ZrCuP2 in P4/nmm, #129 by AM05 → conventional cell volume 116.4 Å³, number of formula units Z 2